SCAN predicts that ordered Si0.5Ge0.5 (P-3m1) (+1% biaxial strain in the (0001) plane) has an energy relative to the unstrained cell of 2.907 meV/atom and a mean in-plane stress, positive in tension of 2.117 GPa.
DFT (LDA) predicts that TiSnS4 (Imma) (-0.5% uniaxial strain along [010]) has an energy relative to the unstrained cell of 0.096 meV/atom and a uniaxial stress, positive in tension of -0.319 GPa.
SevenNet-0 (machine-learned potential) gives B-tantalum pentoxide (-1.2% biaxial strain in the (001) plane) an energy relative to the unstrained cell of 2.510 meV/atom and a mean in-plane stress, positive in tension of -2.728 GPa.
BKS (force field) gives alpha-quartz silica (+2% biaxial strain in the (0001) plane) an energy relative to the unstrained cell of 2.890 meV/atom and a mean in-plane stress, positive in tension of 1.766 GPa.
PET-OMAD-S (machine-learned potential) predicts that TaNbO5 (Pm) (-1.2% biaxial strain in the (001) plane) has an energy relative to the unstrained cell of 4.623 meV/atom and a mean in-plane stress, positive in tension of -4.221 GPa.
DFT (r2SCAN) predicts that GaAl2NP2 (P3m1) (-2.25% biaxial strain in the (0001) plane, other dimensions held) has an energy relative to the unstrained cell of 14.29 meV/atom and a mean in-plane stress, positive in tension of -6.221 GPa.
DFT (PBEsol) predicts that chalcopyrite copper gallium sulfide (I-42d) (+2.4% biaxial strain in the (100) plane, other dimensions held) has an energy relative to the unstrained cell of 11.79 meV/atom and a mean in-plane stress, positive in tension of 4.141 GPa.
Tersoff (force field) gives ZnO (zinc oxide) (F-43m) (+1.2% uniaxial strain along [110]) an energy relative to the unstrained cell of 0.462 meV/atom and a uniaxial stress, positive in tension of 0.784 GPa.
SevenNet-l3i5 (machine-learned potential) gives fcc silver (+1.5% biaxial strain in the (001) plane) an energy relative to the unstrained cell of 1.543 meV/atom and a mean in-plane stress, positive in tension of 0.870 GPa.
DFT (r2SCAN) predicts that ordered Sn0.5Si0.5O2 (I-4) (-3.6% uniaxial strain along [001], other dimensions held) has an energy relative to the unstrained cell of 3.204 meV/atom and a uniaxial stress, positive in tension of -1.192 GPa.
GFN1-xTB (tight binding) gives zincblende aluminum phosphide (+2% biaxial strain in the (001) plane) an energy relative to the unstrained cell of 5.025 meV/atom and a mean in-plane stress, positive in tension of 1.827 GPa.
PET-MAD-S 1.6 (machine-learned potential) predicts that cubic aluminum arsenide (+0.5% uniaxial strain along [001]) has an energy relative to the unstrained cell of 0.148 meV/atom and a uniaxial stress, positive in tension of 0.387 GPa.
Stillinger-Weber (force field) gives Hg2SSe (P3m1) (-1.2% biaxial strain in the (0001) plane) an energy relative to the unstrained cell of 2.394 meV/atom and a mean in-plane stress, positive in tension of -1.215 GPa.
DFT (PBEsol) predicts that rocksalt barium sulfide (+1.5% biaxial strain in the (111) plane) has an energy relative to the unstrained cell of 2.849 meV/atom and a mean in-plane stress, positive in tension of 1.048 GPa.
PET-OMAD-S (machine-learned potential) predicts that ordered In0.2Ga0.8N (R3m) (+1.5% shear strain between [11-20] and [1-100]) has an energy relative to the unstrained cell of 0.824 meV/atom and a shear stress of 1.439 GPa.
DFT (PBE) gives ScInN2 (P3m1) (+2.4% biaxial strain in the (0001) plane) an energy relative to the unstrained cell of 10.53 meV/atom and a mean in-plane stress, positive in tension of 4.391 GPa.
DFT (PBE) predicts that ordered Cd0.25Hg0.5Zn0.25S (Cm) (+3% shear strain between [010] and [100]) has an energy relative to the unstrained cell of 0.972 meV/atom and a shear stress of 0.422 GPa.
PET-OMAD-S (machine-learned potential) gives InAlN2 (R-3m) (+1.12% shear strain between [1-100] and [0001]) an energy relative to the unstrained cell of 0.481 meV/atom and a shear stress of 1.342 GPa.
PET-OMat-S (machine-learned potential) gives rocksalt calcium sulfide (Fm-3m) (-0.8% biaxial strain in the (111) plane) an energy relative to the unstrained cell of 1.100 meV/atom and a mean in-plane stress, positive in tension of -0.946 GPa.
PBE+D3 predicts that fluorite-type strontium chloride (Fm-3m) (-4.5% uniaxial strain along [111], other dimensions held) has an energy relative to the unstrained cell of 10.44 meV/atom and a uniaxial stress, positive in tension of -2.546 GPa.
EAM (force field) predicts that Nb (Im-3m) (-1.5% biaxial strain in the (001) plane) has an energy relative to the unstrained cell of 6.215 meV/atom and a mean in-plane stress, positive in tension of -3.800 GPa.
PBEsol+SOC predicts that zincblende aluminum antimonide (+1.5% uniaxial strain along [001]) has an energy relative to the unstrained cell of 1.095 meV/atom and a uniaxial stress, positive in tension of 0.823 GPa.
PET-OMAD-S (machine-learned potential) gives alpha-tin (-0.8% uniaxial strain along [110]) an energy relative to the unstrained cell of 0.388 meV/atom and a uniaxial stress, positive in tension of -0.437 GPa.
EAM (force field) gives FePtNi6 (P4/mmm) (-3% biaxial strain in the (001) plane) an energy relative to the unstrained cell of 12.25 meV/atom and a mean in-plane stress, positive in tension of -6.313 GPa.
r2SCAN+rVV10 gives half-Heusler lithium zinc phosphide (-1.5% uniaxial strain along [111]) an energy relative to the unstrained cell of 1.602 meV/atom and a uniaxial stress, positive in tension of -2.176 GPa.
rev-vdW-DF2 gives Li2HCl (R-3m) (+3% uniaxial strain along [1-100], other dimensions held) an energy relative to the unstrained cell of 2.261 meV/atom and a uniaxial stress, positive in tension of 1.776 GPa.
rigid-ion Morse (force field) gives TiSiO4 (titanium orthosilicate) (I-4m2) (+2.4% uniaxial strain along [110], other dimensions held) an energy relative to the unstrained cell of 7.224 meV/atom and a uniaxial stress, positive in tension of 9.208 GPa.
PET-OMat-S (machine-learned potential) predicts that zincblende boron phosphide (+1.2% uniaxial strain along [111]) has an energy relative to the unstrained cell of 1.794 meV/atom and a uniaxial stress, positive in tension of 4.187 GPa.
Stillinger-Weber (force field) predicts that a two-dimensional structure of ordered WS1.5Se0.5 (+3% uniaxial strain along a shortest lattice vector, other dimensions held) has an energy relative to the unstrained cell of 9.872 meV/atom and a uniaxial stress, positive in tension of 3.545 N/m.
SevenNet-l3i5 (machine-learned potential) predicts that GaBP2 (P3m1) (+1% biaxial strain in the (0001) plane) has an energy relative to the unstrained cell of 1.738 meV/atom and a mean in-plane stress, positive in tension of 1.711 GPa.
DFT (r2SCAN) gives B2NAs (P-4m2) (+2% biaxial strain in the (100) plane, other dimensions held) an energy relative to the unstrained cell of 12.43 meV/atom and a mean in-plane stress, positive in tension of 10.24 GPa.
PET-OMAD-S (machine-learned potential) gives BeGeCTe (I212121) (-1.6% uniaxial strain along [100]) an energy relative to the unstrained cell of 1.163 meV/atom and a uniaxial stress, positive in tension of -1.358 GPa.